Simulation summary

r²SCAN with HSE06 band edges predicts that Li_Mg in orthorhombic MgScGaO₄ [Imma] (growth conditions giving the lowest defect formation energy) (remark: further charges may be stable) has a defect formation energy ΔH_D,q (q = 0, E_F = E_V) of 1.69 eV and a defect formation energy ΔH_D,q (q = -1, E_F = E_V) of 3.04 eV.
r²SCAN+rVV10 with HSE06 band edges predicts that v_Se in orthorhombic Ag₂SnSe₂S [Cmc2₁] (growth conditions giving the lowest defect formation energy) (remark: further charges may be stable) has a defect formation energy ΔH_D,q (q = 0, E_F = E_V) of 0.92 eV.
r²SCAN with HSE06 band edges predicts that Li_Mg in chalcopyrite MgSnP₂ (growth conditions giving the lowest defect formation energy) has a defect formation energy ΔH_D,q (q = +1, E_F = E_V) of 1.92 eV, a defect formation energy ΔH_D,q (q = 0, E_F = E_V) of 1.72 eV and a defect formation energy ΔH_D,q (q = -1, E_F = E_V) of 1.81 eV.
r²SCAN with HSE06 band edges gives v_Er in monoclinic NaErO₂ [C2/c] (4e site at (0, 0.31, 0.25), most favorable growth conditions for the defect) (remark: further charges may be stable) a defect formation energy ΔH_D,q (q = -3, E_F = E_V) of 9.30 eV.